## Ta5W3 (space group Im-3m)
PET-MAD-S 1.6 (machine-learned potential) results
unit cell volume: 273.9 Å³
number of atoms in the cell: 16

## In3BP2As2 (space group Amm2)
PET-MAD-S 1.6 (machine-learned potential) results
unit cell volume (Z = 2): 368.2 Å³

## orthorhombic La₂Ag₃Ni (space group Pmm2, orthorhombic)
DFT (r2SCAN) results
unit cell volume (Z = 1): 141.0 Å³

## Sr6Ga5 (space group Immm)
DFT (r2SCAN) results
unit cell volume (22 atoms): 704.9 Å³

## η-carbide-type Ti₃Zn₃O
DFT (r2SCAN) results
unit cell volume: 1481 Å³
number of atoms in the cell: 112

## Zr2VFe3 (space group P63/mmc)
DFT (r2SCAN) results
unit cell volume (Z = 2): 184.4 Å³

## orthorhombic Ca₂PN₃ (space group Cmc2₁, orthorhombic)
DFT (PBE) results
unit cell volume (Z = 4): 336.0 Å³

## Ga2AlN2As (space group P3m1)
hybrid DFT (HSE06) results
unit cell volume (Z = 2): 171.6 Å³

## tetragonal CeCo₂Si₂ (space group I4/mmm, tetragonal)
DFT (r2SCAN) results
unit cell volume (10 atoms): 149.4 Å³

## orthorhombic Ru₄SiGe (space group Pmn2₁, orthorhombic)
DFT (PBEsol) results
unit cell volume: 158.7 Å³
number of formula units Z: 2
volume per atom: 13.22 Å³

## ScHf4Rh5 (space group P4/mmm)
DFT (r2SCAN) results
unit cell volume (10 atoms): 171.5 Å³

## TaIr8 (space group I4/mmm)
GFN1-xTB (tight binding) results
unit cell volume (Z = 2): 267.0 Å³

## monoclinic HfFeAlH (space group C2/m, monoclinic)
DFT (r2SCAN) results
unit cell volume (16 atoms): 196.0 Å³
volume per atom: 12.25 Å³

## tetragonal Pb₄Zr₂TiSnO₁₂ (space group I4mm, tetragonal)
MACE-MPA-0+D3(BJ) (machine-learned potential) results
unit cell volume (40 atoms): 564.3 Å³

## trigonal LiIrS₂ (space group P-3m1, trigonal)
WC results
unit cell volume (Z = 1): 62.93 Å³
volume per atom: 15.73 Å³

## rhombohedral ordered GaP₀.₂As₀.₆Sb₀.₂ (space group R3m, rhombohedral)
hybrid DFT (HSE06) results
unit cell volume (hexagonal axes): 706.8 Å³
number of atoms in the cell: 30

## tetragonal Zn₂TeSe (space group I-42d, tetragonal)
r2SCAN+rVV10 results
unit cell volume: 402.2 Å³
number of formula units Z: 4

## orthorhombic TiBrCl (space group Imma, orthorhombic)
PET-OMat-S (machine-learned potential) results
unit cell volume (24 atoms): 547.4 Å³

## rutile MgF₂ (space group P4₂/mnm, tetragonal)
DFT (r2SCAN) results
unit cell volume (Z = 2): 65.10 Å³
volume per atom: 10.85 Å³

## Mo3CoNi2Si3 (space group P3m1)
DFT (r2SCAN) results
unit cell volume: 127.4 Å³
number of atoms in the cell: 9

## cubic ordered SrTe₀.₇₅S₀.₂₅ (space group Pm-3m, cubic)
PET-OMat-S (machine-learned potential) results
unit cell volume (8 atoms): 285.7 Å³

## rhombohedral Al₂Se₂Te (space group R-3m, rhombohedral)
PBE+D3 results
unit cell volume (hexagonal axes): 354.4 Å³
number of atoms in the cell: 15
volume per atom: 23.62 Å³

## CrB-type CuZr
revPBE results
unit cell volume: 143.3 Å³
number of atoms in the cell: 8

## trigonal HgSiAsH (space group P3m1, trigonal)
r2SCAN+rVV10 results
unit cell volume: 89.94 Å³
number of atoms in the cell: 4
volume per atom: 22.48 Å³